First-principles data

Formula; Space group; Method; Colour CIELAB (L*); Colour CIELAB (a*); Colour CIELAB (b*); Colour CIELAB (C*)
HfNiCuZn; F-43m, no. 216; DFT (r2SCAN); 76; -2; 20; 20
CrMnGaC; P63mc, no. 186; DFT (r2SCAN); 77; 4; 2; 5